Calculations on Rb2PaF7 (C2/c, No. 15) with DFT (r2SCAN) yield a bulk elastic modulus of 39 GPa.